Calculated properties

compound; symmetry; system; method; remark; result
B19 TiAu martensite; -; (101) facet, Au-terminated, with Au beneath; DFT (r2SCAN); -; WF 4.5 eV
LaInS3; Pnma; -; hybrid DFT (HSE06); -; calculated E_g 1.8 eV
Y₂Ni₂Al₃; C2/m; -; DFT (r2SCAN); -; ΔH_f -0.6 eV per atom
Mn2Fe3Pt2Ni3; P4/mmm; -; DFT (r2SCAN); doubtful; "transverse elastic wave velocity in the polycrystal 2.616 km s⁻¹; θ_D from the mean sound velocity 372.6 K"
TiV₃O₈; P1; -; r2SCAN+U; -; local magnetic moment on Ti 0.04 μB
rock-salt CrN; Fm-3m; -; DFT (r2SCAN); -; total magnetic moment per atom 0.0 μB per atom
Li₈SnO₆; R-3; -; DFT (r2SCAN); without LO-TO splitting; highest phonon wavenumber at q = 0 (without LO–TO splitting) 648 1/cm
film of cubic RuAl(100) on cubic TiC(100); -; -; r2SCAN+rVV10; -; "work per unit area to separate the interface into two free surfaces 5.55 J/m²; minimum interfacial distance 1.98 Å; work function of RuAl minus that of TiC -0.279 eV"